Computed values

[MGGAC] Y₂Ga₂Se [R-3m], -1.5% biaxial strain parallel to (0001): electronic density of states near the Fermi level (within about 0.2 eV) = 0.189 states/eV per atom
[LDA (VWN)] Sc2S [P4/nmm]: electronic density of states near the Fermi level (within about 0.2 eV) = 0.839 states/eV per atom
[SCAN] NaMoCl₆ [R-3], uniaxial ε_[0001] = +3%, ε⊥ = 0: electronic density of states near the Fermi level (within about 0.2 eV) = 0.593 states/eV per atom, degree of spin polarisation around EF = 100 %, maximum atom-resolved spin moment = 0.952 Bohr magnetons
[LDA] ScNb₂Mn₃ [P4/mmm], at a pressure of 4 GPa (remark: doubtful: the result may owe much to the strain of another method's geometry): electronic density of states near the Fermi level (within about 0.2 eV) = 0.968 states/eV per atom, degree of spin polarisation around EF = -60.78 %, maximum atom-resolved spin moment = 1.047 Bohr magnetons